DFT-PBEsol predicts that tetragonal Fe1 Nb4 Ta3 in #123 (AFM stacking of FM (001) layers) (remark: doubtful: differences from other cells or methods may come from unequal k-meshes, smearings or other settings) has a ΔE relative to the FM-initialized calculation of -3.63 meV per Fe atom. rVV10 predicts that rhombohedral C2 Y3 in #166 (remark: without LO-TO splitting) has a highest optical phonon frequency at Γ of 514 cm⁻¹. DFT (r2SCAN) gives Pt4Cu5Al in P-1 a B0 of 203 GPa. hybrid DFT (HSE06) predicts that rhombohedral Ba3 S6 Sc1 U1 in #167 has a computed E_gap of 0.71 eV.